Calculated properties

rhombohedral Ti5C4N (space group R-3m), (10-110) face, outermost layer Ti5C4N, subsurface Ti5C4N by r²SCAN → surface energy 1.67 J/m²
trigonal GeSi2 (space group P-3m1) by r2SCANh → calculated smallest direct gap 1.314 eV